r2SCAN with spin–orbit coupling gives conduction-band electrons in Ga2Se2S (space group Cc, monoclinic) a peak thermoelectric power factor per relaxation time at 600 K for a thermopower magnitude of 100 μV/K or more of 5.2 ×10¹⁰ W/(m K² s).
r2SCAN with spin–orbit coupling gives conduction-band electrons in Cu2HgSiS4 (space group I-42m, tetragonal) (remark: The undoped crystal's own electrons and holes change the coefficient by 10 μV/K or more up to 10¹⁸ per cm³ at 900 K, and the second set's often at heavier doping and lower temperature too. Those values hang on the gap, and on giving electrons and holes the same relaxation time. r2SCAN usually makes a gap too narrow. HSE06 gives these bands a gap of 1.56 eV) a largest ratio of power factor to scattering time at room temperature of 6.1 ×10¹⁰ W/(m K² s), a largest ratio of power factor to scattering time at 600 K of 18 ×10¹⁰ W/(m K² s) and a largest ratio of power factor to scattering time at 900 K of 32 ×10¹⁰ W/(m K² s).
r2SCAN with spin–orbit coupling predicts that conduction-band electrons in Ba2PbUO6 (space group Fm-3m, cubic) (remark: The undoped crystal's own electrons and holes change the coefficient by 10 μV/K or more up to 10¹⁹ per cm³ at 600 K and up to 10²⁰ at 900 K, and the second set's often at heavier doping and lower temperature too. Those values, of which some even have their sign reversed, hang on the gap, and on giving electrons and holes the same relaxation time. r2SCAN usually makes a gap too narrow. HSE06 gives these bands a gap of 2.46 eV; The electrons are so heavy that they may hop rather than move in bands, which the calculation assumes) has a largest ratio of power factor to scattering time at room temperature of 0.18 ×10¹⁰ W/(m K² s), a largest ratio of power factor to scattering time at 600 K of 0.090 ×10¹⁰ W/(m K² s) and a largest ratio of power factor to scattering time at 900 K of 0.073 ×10¹⁰ W/(m K² s).
HSE06 with spin–orbit coupling predicts that electrons in AgBS2 (space group I-42d) has a peak thermoelectric power factor per relaxation time at 600 K for a thermopower magnitude of 100 μV/K or more of 6.9 ×10¹⁰ W/(m K² s) and a peak thermoelectric power factor per relaxation time at 900 K for a thermopower magnitude of 100 μV/K or more of 14 ×10¹⁰ W/(m K² s).
r2SCAN with spin–orbit coupling gives hole-type charge carriers in Rh3InSnSe2 (space group R-3m, rhombohedral) (remark: The undoped crystal's own electrons and holes change the coefficient by 10 μV/K or more up to 10²⁰ per cm³ at 300 K, up to 10²¹ at 600 K and up to 10²¹ at 900 K, and the second set's often at heavier doping and lower temperature too. Those values, of which some even have their sign reversed, hang on the overlap, and on giving electrons and holes the same relaxation time. r2SCAN can close a real gap. HSE06 gives these bands no gap) a largest ratio of power factor to scattering time at room temperature of 2.9 ×10¹⁰ W/(m K² s), a largest ratio of power factor to scattering time at 600 K of 6.1 ×10¹⁰ W/(m K² s) and a largest ratio of power factor to scattering time at 900 K of 7.7 ×10¹⁰ W/(m K² s).
r2SCAN with spin–orbit coupling gives conduction-band electrons in orthorhombic Ga2Se3 a peak thermoelectric power factor per relaxation time at room temperature for a thermopower magnitude of 100 μV/K or more of 1.7 ×10¹⁰ W/(m K² s) and a peak thermoelectric power factor per relaxation time at 600 K for a thermopower magnitude of 100 μV/K or more of 20 ×10¹⁰ W/(m K² s).
HSE06 hybrid DFT gives hole-type charge carriers in Tm2NiAs2 (space group P6_3/mmc, hexagonal) a largest ratio of power factor to scattering time at room temperature of 0.0034 ×10¹⁰ W/(m K² s), a largest ratio of power factor to scattering time at 600 K of 0.051 ×10¹⁰ W/(m K² s) and a largest ratio of power factor to scattering time at 900 K of 0.052 ×10¹⁰ W/(m K² s).
r2SCAN with spin–orbit coupling predicts that hole-type charge carriers in InSbSe2 (space group R-3m, rhombohedral) (remark: The undoped crystal's own electrons and holes change the coefficient by 10 μV/K or more up to 10²⁰ per cm³ at 300 K, up to 10²⁰ at 600 K and up to 10²⁰ at 900 K, and the second set's often at heavier doping and lower temperature too. Those values hang on the overlap, and on giving electrons and holes the same relaxation time. r2SCAN can close a real gap. HSE06 gives these bands no gap) has a largest ratio of power factor to scattering time at room temperature of 31 ×10¹⁰ W/(m K² s), a largest ratio of power factor to scattering time at 600 K of 92 ×10¹⁰ W/(m K² s) and a largest ratio of power factor to scattering time at 900 K of 140 ×10¹⁰ W/(m K² s).
HSE06 with spin–orbit coupling gives conduction-band electrons in arsenopyrite-type RhP2 a largest ratio of power factor to scattering time at room temperature of 16 ×10¹⁰ W/(m K² s), a largest ratio of power factor to scattering time at 600 K of 47 ×10¹⁰ W/(m K² s) and a largest ratio of power factor to scattering time at 900 K of 74 ×10¹⁰ W/(m K² s).
HSE06 with spin–orbit coupling gives hole-type charge carriers in BaLaAgTe2S (space group Cmcm, orthorhombic) a largest ratio of power factor to scattering time at room temperature of 8.7 ×10¹⁰ W/(m K² s), a largest ratio of power factor to scattering time at 600 K of 19 ×10¹⁰ W/(m K² s) and a largest ratio of power factor to scattering time at 900 K of 30 ×10¹⁰ W/(m K² s).
r2SCAN with spin–orbit coupling gives electrons in Zn2GeSiN4 (space group P21) a largest ratio of power factor to scattering time at room temperature of 2.1 ×10¹⁰ W/(m K² s), a largest ratio of power factor to scattering time at 600 K of 5.9 ×10¹⁰ W/(m K² s) and a largest ratio of power factor to scattering time at 900 K of 10 ×10¹⁰ W/(m K² s).
r2SCAN with spin–orbit coupling predicts that conduction-band electrons in cubic InP (space group F-43m, cubic) has a largest ratio of power factor to scattering time at room temperature of 1.1 ×10¹⁰ W/(m K² s), a largest ratio of power factor to scattering time at 600 K of 3.0 ×10¹⁰ W/(m K² s) and a largest ratio of power factor to scattering time at 900 K of 8.6 ×10¹⁰ W/(m K² s).
HSE06 with spin–orbit coupling predicts that holes in calcite-type InBO3 (space group R-3c) has a largest ratio of power factor to scattering time at room temperature of 37 ×10¹⁰ W/(m K² s), a largest ratio of power factor to scattering time at 600 K of 66 ×10¹⁰ W/(m K² s) and a largest ratio of power factor to scattering time at 900 K of 79 ×10¹⁰ W/(m K² s).
r2SCAN with spin–orbit coupling gives conduction-band electrons in Na2ThF6 (space group P321, trigonal) (remark: The electrons are so heavy that they may hop rather than move in bands, which the calculation assumes) a largest ratio of power factor to scattering time at room temperature of 6.1 ×10¹⁰ W/(m K² s), a largest ratio of power factor to scattering time at 600 K of 4.7 ×10¹⁰ W/(m K² s) and a largest ratio of power factor to scattering time at 900 K of 4.3 ×10¹⁰ W/(m K² s).
HSE06 with spin–orbit coupling gives conduction-band electrons in BiCuO2 (space group C2/m, monoclinic) a largest ratio of power factor to scattering time at room temperature of 2.8 ×10¹⁰ W/(m K² s), a largest ratio of power factor to scattering time at 600 K of 7.7 ×10¹⁰ W/(m K² s) and a largest ratio of power factor to scattering time at 900 K of 14 ×10¹⁰ W/(m K² s).
r2SCAN with spin–orbit coupling gives conduction-band electrons in Pb4Zr3TiO12 (space group Pm, monoclinic) a peak thermoelectric power factor per relaxation time at room temperature for a thermopower magnitude of 100 μV/K or more of 11 ×10¹⁰ W/(m K² s).
r2SCAN with spin–orbit coupling predicts that holes in CuTaO3 (space group Pnma) (remark: The undoped crystal's own electrons and holes change the coefficient by 10 μV/K or more up to 10¹⁸ per cm³ at 600 K and up to 10²⁰ at 900 K, and the second set's often at heavier doping and lower temperature too. Those values, of which some even have their sign reversed, hang on the gap, and on giving electrons and holes the same relaxation time. r2SCAN usually makes a gap too narrow. HSE06 gives these bands a gap of 2.03 eV; The holes are so heavy that they may hop rather than move in bands, which the calculation assumes) has a largest ratio of power factor to scattering time at room temperature of 14 ×10¹⁰ W/(m K² s), a largest ratio of power factor to scattering time at 600 K of 15 ×10¹⁰ W/(m K² s) and a largest ratio of power factor to scattering time at 900 K of 13 ×10¹⁰ W/(m K² s).
r2SCAN with spin–orbit coupling predicts that holes in Ag3P11 (space group Cm) (remark: The undoped crystal's own electrons and holes change the coefficient by 10 μV/K or more up to 10¹⁸ per cm³ at 900 K, and the second set's often at heavier doping and lower temperature too. Those values hang on the gap, and on giving electrons and holes the same relaxation time. r2SCAN usually makes a gap too narrow. HSE06 gives these bands a gap of 1.44 eV) has a peak thermoelectric power factor per relaxation time at 600 K for a thermopower magnitude of 100 μV/K or more of 6.9 ×10¹⁰ W/(m K² s) and a peak thermoelectric power factor per relaxation time at 900 K for a thermopower magnitude of 100 μV/K or more of 14 ×10¹⁰ W/(m K² s).
r2SCAN with spin–orbit coupling gives hole-type charge carriers in stannite Cu2ZnSiTe4 (remark: The undoped crystal's own electrons and holes change the coefficient by 10 μV/K or more up to 10¹⁹ per cm³ at 600 K and up to 10¹⁹ at 900 K, and the second set's often at heavier doping and lower temperature too. Those values, of which some even have their sign reversed, hang on the gap, and on giving electrons and holes the same relaxation time. r2SCAN usually makes a gap too narrow. HSE06 gives these bands a gap of 0.84 eV) a largest ratio of power factor to scattering time at room temperature of 5.3 ×10¹⁰ W/(m K² s), a largest ratio of power factor to scattering time at 600 K of 21 ×10¹⁰ W/(m K² s) and a largest ratio of power factor to scattering time at 900 K of 44 ×10¹⁰ W/(m K² s).
HSE06 with spin–orbit coupling predicts that conduction-band electrons in rhombohedral double perovskite Ba2BiSbO6 has a largest ratio of power factor to scattering time at room temperature of 9.8 ×10¹⁰ W/(m K² s), a largest ratio of power factor to scattering time at 600 K of 32 ×10¹⁰ W/(m K² s) and a largest ratio of power factor to scattering time at 900 K of 54 ×10¹⁰ W/(m K² s).
r2SCAN with spin–orbit coupling gives hole-type charge carriers in Zn2Si2SbAs3 (space group C2, monoclinic) (remark: The undoped crystal's own electrons and holes change the coefficient by 10 μV/K or more up to 10¹⁸ per cm³ at 900 K, and the second set's often at heavier doping and lower temperature too. Those values hang on the gap, and on giving electrons and holes the same relaxation time. r2SCAN usually makes a gap too narrow. HSE06 gives these bands a gap of 1.29 eV) a largest ratio of power factor to scattering time at room temperature of 8.0 ×10¹⁰ W/(m K² s), a largest ratio of power factor to scattering time at 600 K of 31 ×10¹⁰ W/(m K² s) and a largest ratio of power factor to scattering time at 900 K of 60 ×10¹⁰ W/(m K² s).
HSE06 with spin–orbit coupling gives conduction-band electrons in CaCu2F8 (space group I422, tetragonal) a largest ratio of power factor to scattering time at room temperature of 15 ×10¹⁰ W/(m K² s), a largest ratio of power factor to scattering time at 600 K of 20 ×10¹⁰ W/(m K² s) and a largest ratio of power factor to scattering time at 900 K of 18 ×10¹⁰ W/(m K² s).
r2SCAN with spin–orbit coupling predicts that holes in SrCuScSeS2 (space group Cmcm) (remark: The undoped crystal's own electrons and holes change the coefficient by 10 μV/K or more up to 10¹⁸ per cm³ at 900 K, and the second set's often at heavier doping and lower temperature too. Those values hang on the gap, and on giving electrons and holes the same relaxation time. r2SCAN usually makes a gap too narrow. HSE06 gives these bands a gap of 1.68 eV) has a largest ratio of power factor to scattering time at room temperature of 9.6 ×10¹⁰ W/(m K² s), a largest ratio of power factor to scattering time at 600 K of 26 ×10¹⁰ W/(m K² s) and a largest ratio of power factor to scattering time at 900 K of 37 ×10¹⁰ W/(m K² s).
HSE06 with spin–orbit coupling gives conduction-band electrons in Na2UF8 (space group I4/mmm, tetragonal) (remark: The electrons are so heavy that they may hop rather than move in bands, which the calculation assumes) a largest ratio of power factor to scattering time at room temperature of 1.9 ×10¹⁰ W/(m K² s), a largest ratio of power factor to scattering time at 600 K of 1.1 ×10¹⁰ W/(m K² s) and a largest ratio of power factor to scattering time at 900 K of 0.78 ×10¹⁰ W/(m K² s).